DFT results

| Formula | Theory | Shortest distance across [Å] |
|---|---|---|
| cubic ScB₁₂(111)/fcc Cu(111) interface | r2SCAN+rVV10 | 2.08 |